Simulation summary

We ran r2SCAN meta-GGA on Ca2In2O5 (Pnma) and found that its electron Frohlich coupling is 1.76, its electron polaron binding is 102 meV, its electron polaron mass is 0.52 m_e, its hole Frohlich coupling is 3.84, its hole polaron binding is 228 meV and its mean longitudinal polar phonon is 57 meV.

We ran r²SCAN+rVV10 on 121Sb Mössbauer spectroscopy of Ba7 O2 Sb3 (I4/mmm) and found that its mean isomer shift against InSb is 1.27 mm/s.

When Te-Si glass (41 at.% Si, balance Te) is calculated with r²SCAN+rVV10 (remark: a learned potential made the glass), the density is 4.253 g/cm³, the Young's modulus is 21.931 GPa, the mean coordination is 2.833, the mean bond length is 2.514 Å and the formation energy is 0.034 eV/atom.

When Ga8 Rh3 Sr3 (Immm) is calculated with r2SCAN meta-GGA, the interband ε2 (3 eV) is 13 and the interband ε2 (5 eV) is 7.2.

When cobalt monoboride (I4$_{1}$/amd) is calculated with r2SCAN meta-GGA, the field gradient Vzz (Co) is -0.58 ×10²¹ V/m², the field gradient's asymmetry (Co) is 0.92, the quadrupole coupling size (Co) is 5.92 MHz, the highest NQR line (Co) is 1.15 MHz, the field gradient Vzz (B) is -0.09 ×10²¹ V/m² and the field gradient's asymmetry (B) is 0.60.

We ran r²SCAN+rVV10 on C10H8Cl2Fe (C2/c) and found that its hole mass (normal to the bc plane) is 41 m_e and its hole mass (along b) is 41 m_e.

When copper diphosphide (C2/c) is calculated with r2SCAN meta-GGA, the electrons per atom (filled shells, Cu 3d) is 9.6, the band centre from the Fermi level (filled shells, Cu 3d) is -3.69 eV, the electrons per atom (filled shells, P 3p) is 3.6 and the band centre from the Fermi level (filled shells, P 3p) is -4.71 eV.

When Nb2 Pd1 S2 Se4 (C2/m) is calculated with r²SCAN+rVV10, the states at the Fermi level per eV per atom of its element (Pd 4d) is 0.082, the states at the Fermi level per eV per atom of its element (Nb 4d) is 0.43, the states at the Fermi level per eV per atom of its element (Se 4p) is 0.084 and the states at the Fermi level per eV per atom of its element (S 3p) is 0.086.